First-principles data

Crystal & Symmetry & Method & Result \\
\hline
LiInI$_{4}$O$_{12}$ & P$\bar{1}$ & r2SCAN+rVV10 & unit cell volume 265.7 Å³; number of formula units Z 1 \\
BiMgCsBr$_{6}$ & P312 & LDA & cell volume 332.9 Å³; number of formula units Z 1 \\
löllingite-type ruthenium diarsenide & - & GGA-PBEsol & unit-cell volume 99.24 Å³; number of atoms in the cell 6; volume per atom 16.54 Å³ \\
NbAgSrO$_{4}$ & Cmcm & r²SCAN & volume of the conventional unit cell 460.3 Å³; number of formula units Z 4; volume per atom 16.44 Å³ \\
Pb$_{4}$C$_{3}$Ge & Cm & GGA-PBEsol & conventional cell volume 324.6 Å³; number of atoms in the cell 16 \\
BeHg$_{2}$SSe$_{2}$ & P3m1 & HISS & unit cell volume (12 atoms) 283.2 Å³ \\
InMn$_{2}$K$_{3}$Cl$_{9}$ & P$\bar{3}$m1 & r2SCAN+U+rVV10 & cell volume V 399.0 Å³; number of formula units Z 1 \\
In$_{4}$CdZn$_{3}$Mg$_{4}$ & P$\bar{4}$3m & r²SCAN & unit cell volume 269.0 Å³; number of formula units Z 1 \\